DFT results

Ca2AgZnF8 (space group P-1, No. 2); r²SCAN (remark: has imaginary modes); most imaginary phonon frequency -77 cm-1; highest phonon frequency 496 cm-1; highest longitudinal phonon frequency at gamma 495 cm-1
CaCu3Rh4O12 (space group Im-3, No. 204); r²SCAN (remark: has imaginary modes); most imaginary phonon frequency -87 cm-1
Ba3BiO6 (space group P2_1/c, No. 14); r²SCAN (remark: has imaginary modes); most imaginary phonon frequency -24 cm-1
ε-NbN (space group P63/mmc); r²SCAN (remark: has imaginary modes); most imaginary phonon frequency -203 cm-1; highest phonon frequency 563 cm-1
Sr2LaSbO6 (space group Pn-3); r²SCAN (remark: has imaginary modes); most imaginary phonon frequency -82 cm-1; highest phonon frequency 726 cm-1
BaEu6H2Si3B6O26 (space group P6mm, No. 183); r²SCAN (remark: has imaginary modes); most imaginary phonon frequency -48 cm-1; highest phonon frequency 3654 cm-1; highest longitudinal phonon frequency at gamma 3653 cm-1
SrSn2F6 (space group C2/c, No. 15); r²SCAN (remark: has imaginary modes); most imaginary phonon frequency -11 cm-1; highest phonon frequency 482 cm-1; highest longitudinal phonon frequency at gamma 482 cm-1
titanium(II) telluride (TiTe) (space group P6_3/mmc, No. 194); r²SCAN (remark: has imaginary modes); most imaginary phonon frequency -48 cm-1; highest phonon frequency 249 cm-1
Ba2MnF6 (space group P-3m1, No. 164); r²SCAN+U (remark: has imaginary modes); most imaginary phonon frequency -93 cm-1; highest phonon frequency 450 cm-1
ZrBr3 (space group P63/mcm); r²SCAN+rVV10 (remark: has imaginary modes); most imaginary phonon frequency -130 cm-1
BaAuSbSe3 (space group P2_1/m, No. 11); r²SCAN+rVV10 (remark: has imaginary modes); most imaginary phonon frequency -46 cm-1; highest phonon frequency 193 cm-1; highest longitudinal phonon frequency at gamma 193 cm-1